Computed values

## Mg4Pt2AlGe (space group P-6m2)
r2SCAN results
plasma frequency: 4.75 eV
rms Fermi velocity: 9.96 ×10⁵ m/s
resistivity times mean free path: 22.3 ×10⁻¹⁶ Ω m²
lowest plasma frequency: 1.22 eV
highest plasma frequency: 5.75 eV
resistivity times mean free path along best axis: 15.4 ×10⁻¹⁶ Ω m²

## Rb3TiBr7 (space group Cm)
r2SCAN+rVV10 results
electron density of states mass: 8.2 m_e
effective density of conduction states at 300 K: 5.9e+20 per cm³
distance to the next conduction band: 0.00 eV
hole mass: 4.8 m_e
hole density of states mass: 11 m_e
effective density of valence states at 300 K: 9.5e+20 per cm³

## NiRh₄Ga₃ (space group Pmmm, orthorhombic)
r2SCAN results
elastic constant (C11): 314 GPa
elastic constant (C12): 170 GPa
elastic constant (C13): 167 GPa
elastic constant (C22): 357 GPa
elastic constant (C23): 130 GPa
elastic constant (C33): 341 GPa

## Sr₃Ga₃TaSi₂O₁₄ (space group P321, trigonal), T/K = 300
r2SCAN results
lattice thermal conductivity within one 100 nm grain (a): 1.2 W/(m K)
lattice thermal conductivity within one 100 nm grain (b): 1.2 W/(m K)
lattice thermal conductivity within one 100 nm grain (c): 2.0 W/(m K)

## NaYO2 (space group P63/mmc), +1% uniaxial strain along [11-20]
r2SCAN results
energy relative to the unstrained cell: 0.899 meV/atom
uniaxial stress, positive in tension: 2.042 GPa

## Mg₂Cu(0 0 1) surface (space group Fddd, orthorhombic), terminated by Mg over 2 Cu
r2SCAN results
work function: 3.78 eV

## Cu4OF6 (space group P1)
r2SCAN results
energy above hull: 40 meV/atom
cohesive energy: 3.76 eV/atom
density: 5.15 g/cm³

## BaMgIn₃ (space group I4mm, tetragonal)
r2SCAN results
colour CIELAB (L*): 82
colour CIELAB (a*): 1
colour CIELAB (b*): -3
colour CIELAB (C*): 3